With PBEsol, we obtain for HfPd<sub>2</sub>Cu (I4/mmm, No. 139) a volume of the conventional unit cell (8 atoms) of 119.9 Å³. Calculations on CsRbAg<sub>6</sub>Te<sub>4</sub> (C2/m, No. 12) with MACE-MPA-0 (machine-learned potential) yield a cell volume V (24 atoms) of 942.3 Å³ and a volume per atom of 39.26 Å³. Calculations on ZrTa4Mo (Amm2) with CHGNet 0.3.0 (machine-learned potential) yield a unit cell volume of 223.3 Å³ and a number of formula units Z of 2. Calculations on Hf<sub>2</sub>Ti<sub>4</sub>AgSb (Pm, No. 6) with PBEsol yield a cell volume of 143.7 Å³, a number of formula units Z of 1 and a volume per atom of 17.97 Å³.